DFT results

- barium yttrium rhodium oxide Ba3YRh2O9 [P-3m1]: DFT (r2SCAN) main component Vzz of the EFG tensor at Y -1.11 ×10²¹ V/m², Y-site field-gradient asymmetry parameter 0.00, main component Vzz of the EFG tensor at Rh -0.40 ×10²¹ V/m², Rh-site field-gradient asymmetry parameter 0.00
- IrBr2Cl [C2/m]: r2SCAN+rVV10 main component Vzz of the EFG tensor at Br -47.7 ×10²¹ V/m², Br-site field-gradient asymmetry parameter 0.33, unsigned quadrupole coupling constant (QCC) of Br 356 MHz, max. NQR freq. (Br) 181 MHz, main component Vzz of the EFG tensor at Cl -21.0 ×10²¹ V/m², Cl-site field-gradient asymmetry parameter 0.43
- KCr3(SO4)2(OH)6 [R-3m]: r2SCAN+U main component Vzz of the EFG tensor at S -2.03 ×10²¹ V/m², S-site field-gradient asymmetry parameter 0.00, unsigned quadrupole coupling constant (QCC) of S 3.41 MHz, max. NQR freq. (S) 1.71 MHz
- Sr3GeO5 [I4cm]: DFT (r2SCAN) main component Vzz of the EFG tensor at Ge -3.40 ×10²¹ V/m², Ge-site field-gradient asymmetry parameter 0.02, unsigned quadrupole coupling constant (QCC) of Ge 16.1 MHz, max. NQR freq. (Ge) 2.68 MHz
- cesium strontium vanadium oxide CsSrVO4 [P21/m]: DFT (r2SCAN) main component Vzz of the EFG tensor at Cs 4.69 ×10²¹ V/m², Cs-site field-gradient asymmetry parameter 0.68, unsigned quadrupole coupling constant (QCC) of Cs 0.389 MHz, max. NQR freq. (Cs) 0.079 MHz, main component Vzz of the EFG tensor at Sr 4.21 ×10²¹ V/m², Sr-site field-gradient asymmetry parameter 0.41
- B2P2N2Br4Cl6 [Cmce]: r2SCAN+rVV10 main component Vzz of the EFG tensor at B 0.31 ×10²¹ V/m², B-site field-gradient asymmetry parameter 0.83, unsigned quadrupole coupling constant (QCC) of B 0.308 MHz, max. NQR freq. (B) 0.171 MHz, main component Vzz of the EFG tensor at P -5.65 ×10²¹ V/m², P-site field-gradient asymmetry parameter 0.35
- Ag3Al [Imm2]: DFT (r2SCAN) main component Vzz of the EFG tensor at Al -0.47 ×10²¹ V/m², Al-site field-gradient asymmetry parameter 0.29, unsigned quadrupole coupling constant (QCC) of Al 1.67 MHz, max. NQR freq. (Al) 0.492 MHz
- NiGaCrO4 [P4122]: r2SCAN+U main component Vzz of the EFG tensor at Ni -0.35 ×10²¹ V/m², Ni-site field-gradient asymmetry parameter 0.16, unsigned quadrupole coupling constant (QCC) of Ni 1.39 MHz, max. NQR freq. (Ni) 0.696 MHz, main component Vzz of the EFG tensor at Ga -2.01 ×10²¹ V/m², Ga-site field-gradient asymmetry parameter 0.92
- Ba3In(BO3)3 [R-3]: DFT (r2SCAN) main component Vzz of the EFG tensor at Ba -8.86 ×10²¹ V/m², Ba-site field-gradient asymmetry parameter 0.51, unsigned quadrupole coupling constant (QCC) of Ba 50.6 MHz, max. NQR freq. (Ba) 26.4 MHz, main component Vzz of the EFG tensor at B 2.68 ×10²¹ V/m², B-site field-gradient asymmetry parameter 0.16
- La-Cu-Al compound La3CuAl3 [C2/m]: DFT (r2SCAN) main component Vzz of the EFG tensor at Cu 1.27 ×10²¹ V/m², Cu-site field-gradient asymmetry parameter 0.61, unsigned quadrupole coupling constant (QCC) of Cu 6.74 MHz, max. NQR freq. (Cu) 3.57 MHz
- AlNSeBr3 [P21/c]: r2SCAN+rVV10 main component Vzz of the EFG tensor at Al 1.19 ×10²¹ V/m², Al-site field-gradient asymmetry parameter 0.72, unsigned quadrupole coupling constant (QCC) of Al 4.20 MHz, max. NQR freq. (Al) 1.16 MHz, main component Vzz of the EFG tensor at N 5.21 ×10²¹ V/m², N-site field-gradient asymmetry parameter 0.24
- CdCoIO6 [P312]: DFT (r2SCAN) main component Vzz of the EFG tensor at I 4.92 ×10²¹ V/m², I-site field-gradient asymmetry parameter 0.00, unsigned quadrupole coupling constant (QCC) of I 81.8 MHz, max. NQR freq. (I) 24.5 MHz, main component Vzz of the EFG tensor at O -12.9 ×10²¹ V/m², O-site field-gradient asymmetry parameter 0.94
- Cs2MnBr2Cl4 [I4/mmm]: r2SCAN+U+rVV10 main component Vzz of the EFG tensor at Cs 1.45 ×10²¹ V/m², Cs-site field-gradient asymmetry parameter 0.00, unsigned quadrupole coupling constant (QCC) of Cs 0.120 MHz, max. NQR freq. (Cs) 0.026 MHz, main component Vzz of the EFG tensor at Mn 0.86 ×10²¹ V/m², Mn-site field-gradient asymmetry parameter 0.00
- ScGa(BO3)2 [R-3]: DFT (r2SCAN) main component Vzz of the EFG tensor at O -7.23 ×10²¹ V/m², O-site field-gradient asymmetry parameter 0.67, unsigned quadrupole coupling constant (QCC) of O 4.47 MHz, max. NQR freq. (O) 1.25 MHz
- hafnium tantalum aluminum carbide Hf3TaAl2C2 [P3m1]: DFT (r2SCAN) main component Vzz of the EFG tensor at Ta 0.57 ×10²¹ V/m², Ta-site field-gradient asymmetry parameter 0.00, unsigned quadrupole coupling constant (QCC) of Ta 43.7 MHz, max. NQR freq. (Ta) 9.37 MHz
- stannite-type Cu2CdSiTe4: r2SCAN+rVV10 main component Vzz of the EFG tensor at Cu -0.48 ×10²¹ V/m², Cu-site field-gradient asymmetry parameter 0.00, unsigned quadrupole coupling constant (QCC) of Cu 2.56 MHz, max. NQR freq. (Cu) 1.28 MHz, main component Vzz of the EFG tensor at Cd 3.50 ×10²¹ V/m², Cd-site field-gradient asymmetry parameter 0.00